Calculated properties

Calculations on ZnTe (+3% strain applied along the [111] axis) with bond-order (force field) yield an energy relative to the unstrained cell of 5.035 meV/atom and a uniaxial stress, positive in tension of 1.931 GPa.
Calculations on HfZrCN in P3m1 with r2SCAN meta-GGA (remark: without LO-TO splitting) yield a highest zone-center phonon of 698 cm⁻¹.